Calculated properties

Crystal; Space group; Case; Functional; Sommerfeld parameter γ [mJ/(mol K²)]
SrPd2SnP; Fmm2; -; PBEsol+DMFT; 4.065
ordered PdSe0.25S1.75; P3m1; -; PBEsol+DMFT; 2.613
WVSTe3; P3m1; lattice parameters set to WMoSTe3 values; PBEsol+DMFT; 23.748
ZrVTe4; P2/m; two-dimensional crystal, 2 layers thick; PBEsol+DMFT; 38.322
MnB4; Pnnm; -; PBEsol+DMFT; 8.950
Nb2WReTe8; Pmm2; -; PBEsol+DMFT; 19.87
Ti2NbSiGe5; C2; at a pressure of 8 GPa; PBEsol+DMFT; 7.047
Ti6NO; R-3; -; PBEsol+DMFT; 12.552